Calculated properties

Crystal & Symmetry & Theory & Remark & Intrinsic electrical conductivity divided by the relaxation time at room temperature [×10¹⁸ per Ω m s] & Intrinsic electrical conductivity divided by the relaxation time at 600 K [×10¹⁸ per Ω m s] & Intrinsic electrical conductivity divided by the relaxation time at 900 K [×10¹⁸ per Ω m s] \\
\hline
AgCuHgGeS4 & I-4 & r2SCAN + spin-orbit coupling & The undoped crystal's own electrons and holes change the coefficient by 10 μV/K or more up to 10¹⁸ per cm³ at 300 K, up to 10¹⁹ at 600 K and up to 10²⁰ at 900 K, and the second set's often at heavier doping and lower temperature too. Those values, of which some even have their sign reversed, hang on the gap, and on giving electrons and holes the same relaxation time. r2SCAN usually makes a gap too narrow. HSE06 gives these bands a gap of 1.03 eV & 0.010 & 0.35 & 1.4 \\